Within r²SCAN with spin-orbit coupling in second variation, Fe2Al3Si (Fd-3m) is found to have a r2SCAN orbital moment on the atom with the largest magnetic moment of 0.022 μ_B.